Calculated properties

Formula, Symmetry, Method, Unit cell volume (4 atoms) [Å³]
Al2TaTi, "P4/mmm, #123", PET-OMat-S (machine-learned potential), 66.07